Calculated properties

When TaC2H6TeCl5 (Cmc21) is calculated with r²SCAN+rVV10, the normalized first moment of the occupied Te 5s projected density of states about the VBM is -10.18 eV, the per-atom electron population of the occupied Te(5p) states is 3.7, the normalized first moment of the occupied Te 5p projected density of states about the VBM is -2.01 eV, the per-atom electron population of the occupied Cl(3p) states is 5.3 and the normalized first moment of the occupied Cl 3p projected density of states about the VBM is -2.89 eV. We ran r²SCAN+rVV10 on GeKS3Tl (C2/m, No. 12) and found that its normalized first moment of the occupied Ge 4s projected density of states about the VBM is -9.94 eV, its per-atom electron population of the occupied Ge(4p) states is 2.2, its per-atom electron population of the occupied S(3p) states is 4.7 and its normalized first moment of the occupied S 3p projected density of states about the VBM is -2.10 eV. We ran r²SCAN+rVV10 on CsPHSe3 (C2/m) and found that its normalized first moment of the occupied Se 4p projected density of states about the VBM is -2.17 eV. We ran r²SCAN+rVV10 on Ac2I7Rb (Cmmm, No. 65) and found that its normalized first moment of the occupied I 5p projected density of states about the VBM is -1.66 eV. When FrHgSbTe3 (P21/m) is calculated with r²SCAN+rVV10, the normalized first moment of the occupied Te 5s projected density of states about the VBM is -10.58 eV, the per-atom electron population of the occupied Te(5p) states is 4.6 and the normalized first moment of the occupied Te 5p projected density of states about the VBM is -1.83 eV. When CeHTe (P-6m2, No. 187) is calculated with DFT-r2SCAN, the normalized first moment of the occupied Te 5s projected density of states about the VBM is -11.03 eV, the per-atom electron population of the occupied Te(5p) states is 4.4 and the normalized first moment of the occupied Te 5p projected density of states about the VBM is -2.58 eV. We ran r²SCAN+rVV10 on BeCl5CsPb (C2/c, No. 15) and found that its normalized first moment of the occupied Cl 3p projected density of states about the VBM is -1.91 eV. We ran DFT-r2SCAN on wurtz-kesterite GeLi2Se4Zn and found that its normalized first moment of the occupied Se 4p projected density of states about the VBM is -1.80 eV. When CsTlGa2I8 (P-3) is calculated with r²SCAN+rVV10, the normalized first moment of the occupied Ga 4s projected density of states about the VBM is -6.94 eV, the per-atom electron population of the occupied Ga(4p) states is 1.8, the per-atom electron population of the occupied I(5p) states is 5.2 and the normalized first moment of the occupied I 5p projected density of states about the VBM is -1.45 eV. When Cl12FeFr4Sb (P4/mmm, No. 123) is calculated with r²SCAN+U+rVV10, the normalized first moment of the occupied Cl 3p projected density of states about the VBM is -1.94 eV. When CeHgRbTe3 (Cmcm, No. 63) is calculated with r²SCAN+rVV10, the normalized first moment of the occupied Hg 5d projected density of states about the VBM is -7.46 eV, the per-atom electron population of the occupied Te(5s) states is 1.8, the normalized first moment of the occupied Te 5s projected density of states about the VBM is -10.94 eV, the per-atom electron population of the occupied Te(5p) states is 4.7 and the normalized first moment of the occupied Te 5p projected density of states about the VBM is -2.17 eV. When CdCl5InSn (C2/c, No. 15) is calculated with r²SCAN+rVV10, the normalized first moment of the occupied Sn 5s projected density of states about the VBM is -4.50 eV, the per-atom electron population of the occupied Sn(5p) states is 1.3, the per-atom electron population of the occupied Cl(3p) states is 5.5 and the normalized first moment of the occupied Cl 3p projected density of states about the VBM is -2.70 eV. When Cl4GdRb (P2/c, No. 13) is calculated with r²SCAN+rVV10, the normalized first moment of the occupied Cl 3p projected density of states about the VBM is -1.27 eV. When AgBr8CeNa2 (P-1, No. 2) is calculated with r²SCAN+rVV10, the normalized first moment of the occupied Br 4p projected density of states about the VBM is -1.82 eV. When Ga2Se2Te (Cc, No. 9) is calculated with r²SCAN+rVV10, the normalized first moment of the occupied Te 5p projected density of states about the VBM is -2.38 eV, the per-atom electron population of the occupied Se(4p) states is 4.4 and the normalized first moment of the occupied Se 4p projected density of states about the VBM is -3.78 eV.